Calculated properties

We ran HSE12s+SOC on MgScIr4 (F-43m) and found that its calculated band gap is 0.0 eV.